r2SCAN predicts that strontium zirconate in Cmcm has a cell volume V (Z = 8) of 556.8 Å³ and a volume per atom of 13.92 Å³.
PBEsol predicts that V<sub>2</sub>BiTaLi<sub>4</sub>O<sub>12</sub> in R3 has a unit cell volume (hexagonal axes) of 607.5 Å³ and a number of formula units Z of 3.
HSE06+D3 predicts that BSH in P2<sub>1</sub>/m has a unit cell volume (6 atoms) of 83.01 Å³.
r2SCAN gives CdLiLaAs<sub>2</sub> in P3m1 a cell volume V (5 atoms) of 120.2 Å³.